Calculated properties

Compound; Symmetry; Theory; Result
Fe1 Ta1 Te3; P21/m; r2SCAN+rVV10 shifted to the HSE06 gap; "n (E ∥ b, λ = 589 nm) 2.80; refractive index (589 nm, 56° from c) 3.28; real part of the refractive index at 589 nm with the electric field 32° off the a axis 4.07"
Er2 Pm1 Se6 Tl3; C2/m; r2SCAN+rVV10 shifted to the HSE06 gap; "n (E ∥ b, λ = 589 nm) 2.96; index of refraction along a at a wavelength of 589 nm 2.96; n(589 nm, E ⊥ ab) 3.08"
C10H14ClN5O4; P21/m; r2SCAN+rVV10 shifted to the HSE06 gap; "refractive index (589 nm, 54° from c) 1.54; n (E ∥ b, λ = 589 nm) 1.88; real part of the refractive index at 589 nm with the electric field 34° off the a axis 1.95"
Cs4 P6 S18 Th2; P-1; r2SCAN+rVV10 shifted to the HSE06 gap; "refractive index (589 nm, 58° from c) 2.25; real part of the refractive index at 589 nm with the electric field 40° off the a axis 2.32; index of refraction at 27° to the b-axis for a wavelength of 589 nm 2.42"